Computed values

| crystal | symmetry | functional | result |
|---|---|---|---|
| NaHfBO4 | Pnma | HSE | unit cell volume 295.7 Å³; number of atoms in the cell 28 |
| W9Tc11Zn3Si37 | P4 | r²SCAN | unit cell volume (Z = 1) 788.4 Å³; volume per atom 13.14 Å³ |
| Ba3Pb2B3O9Br | C2221 | r²SCAN | volume of the unit cell 1219 Å³; number of atoms in the cell 72; volume per atom 16.93 Å³ |
| Cd3SSeTe | Imm2 | BLYP | unit cell volume 309.0 Å³; number of formula units Z 2 |
| Hf2InTe4 | R3m | r²SCAN+rVV10 | unit cell volume (hexagonal axes) 630.4 Å³; number of formula units Z 3 |
| NiCuAl4 | P4/mmm | r²SCAN | cell volume (6 atoms) 92.10 Å³ |
| Ga2AlIn3Sb6 | C2 | GGA-PBEsol | unit-cell volume (24 atoms) 760.0 Å³ |
| NiCu2S3 | P-6m2 | GGA-PBE | volume of the conventional unit cell 199.7 Å³; number of atoms in the cell 12 |
| Tl3Na | Pm-3m | r²SCAN | cell volume V (4 atoms) 111.9 Å³; volume per atom 27.98 Å³ |
| Nb2Ta2Si3Ge | Pm | GGA-PBEsol | unit-cell volume 127.1 Å³; number of formula units Z 1; volume per atom 15.88 Å³ |
| MoWC | P3m1 | GGA-PBEsol | cell volume V (3 atoms) 36.90 Å³ |
| NiRu2 | P4/nmm | MACE-MPA-0 (machine-learned potential) | unit cell volume 78.47 Å³; number of atoms in the cell 6; volume per atom 13.08 Å³ |
| AcLa2O4I | P4/mmm | r²SCAN | cell volume V 174.0 Å³; number of formula units Z 1 |
| ZnTi5Ge2 | I4/mmm | GGA-PBEsol | cell volume V (16 atoms) 246.3 Å³ |
| Ge2VSbS5 | P3m1 | rev-vdW-DF2 | unit cell volume 182.5 Å³; number of atoms in the cell 9 |
| C10H15ClN4OSZn | P-1 | r²SCAN+rVV10 | volume of the conventional unit cell 636.9 Å³; number of formula units Z 2 |
| TiTaPdAl3 | Amm2 | r²SCAN | unit cell volume 187.6 Å³; number of formula units Z 2; volume per atom 15.63 Å³ |
| InPdAgSc | F-43m | optB88-vdW | unit cell volume (Z = 4) 296.3 Å³ |
| Al3InP3As | P3m1 | r²SCAN+D3(BJ) | conventional cell volume 176.8 Å³; number of formula units Z 1 |
| Al4Ga2PtLa | P4/mmm | PBEsol+SOC | volume of the conventional unit cell 148.7 Å³; number of formula units Z 1; volume per atom 18.59 Å³ |
| PbSnSSe | P2/m | PET-OMAD-S (machine-learned potential) | volume of the conventional unit cell 208.5 Å³; number of atoms in the cell 8; volume per atom 26.06 Å³ |
| Au3Hf | Pmmn | r²SCAN-L | cell volume (Z = 2) 146.8 Å³; volume per atom 18.35 Å³ |
| BaLi4P2 | R-3m | r²SCAN | unit cell volume (hexagonal axes) 403.6 Å³; number of atoms in the cell 21 |
| BiLa | Fm-3m | GGA-PBEsol | unit-cell volume (8 atoms) 281.3 Å³ |
| MoTi2CN2 | I4/mmm | PET-MAD-S 1.6 (machine-learned potential) | unit cell volume (12 atoms) 117.9 Å³; volume per atom 9.825 Å³ |
| rhombohedral CsGeI3 | - | MS2 | cell volume V (hexagonal axes) 638.4 Å³; number of atoms in the cell 15 |
| TmEr2Tl3S6 | C2/m | r²SCAN+rVV10 | cell volume V 601.7 Å³; number of formula units Z 2; volume per atom 25.07 Å³ |
| In2AgAsTe2 | I-4m2 | r²SCAN+rVV10 | unit-cell volume 378.7 Å³; number of atoms in the cell 12 |
| AlGeP | P3m1 | PET-OMAD-S+D3(BJ) (machine-learned potential) | unit cell volume 124.1 Å³; number of atoms in the cell 6 |
| RuNiAl4 | R-3m | GGA-PBEsol | volume of the unit cell (hexagonal axes) 283.2 Å³; number of atoms in the cell 18; volume per atom 15.73 Å³ |
| Nb5Ge | Cmmm | r²SCAN | unit-cell volume 209.3 Å³; number of atoms in the cell 12 |
| WRuNi2 | P4/mmm | DFT-LDA | unit-cell volume (4 atoms) 48.17 Å³ |